formula; space group; case; theory; remark; result
NaYbSe2; R-3m; -; HSE06; -; sizes of the largest moments within atomic spheres (Yb) 0.96 μB
Ca2MnBiO6; C2/m; -0.8% [010] uniaxial strain; r2SCAN; -; "lattice constant a 9.555 Å; lattice constant b 5.549 Å; lattice constant c 5.644 Å; density 5.892 g/cm³; mean distance to the nearest neighbour 2.031 Å; shortest distance from O to its first shell of neighbours 1.907 Å"
Sr2PtGe3; Fmmm; Pt 4f7/2 core level; HSE06; -; binding energy from the Fermi level 70.28 eV
LaAu3; P6_3/mmc; -; r2SCAN; -; volume 22.7 Å³ per atom
Rb2CuVS4; Fddd; -; r2SCAN; -; "density 3.19 g/cm³; energy above competing phases -24 meV/atom; cohesive energy 3.95 eV/atom"
Sr2PdPt3Sb4; P-4m2; -; r2SCAN; -; states at the Fermi level 0.49 per eV per atom
La2CoSnO6; C2/m; -; r²SCAN+U; -; distance to the next valence band of its spin 0.02 eV
Ni4HgSb; C2/m; -; LDA; -; volume 13.0 Å³ per atom
Rb3AsO3; P2_13; -; r2SCAN; -; "energy above hull 0.0 meV/atom; cohesive energy 3.63 eV/atom; density 4.03 g/cm³"
stannite Ag2CdSnS4; -; Sn_{Cd}; HSE06; further charges may be stable; "transition level above valence band (+2/0) 0.68 eV; transition level below conduction band (+2/0) 0.63 eV"
cubic hafnium(IV) nitride; I-43d; -; PBEsol; -; lowest optical phonon at the zone centre (negative if imaginary) 100.4 cm⁻¹
BaPdSi3; I4mm; -; r2SCAN; -; volume 19.9 Å³ per atom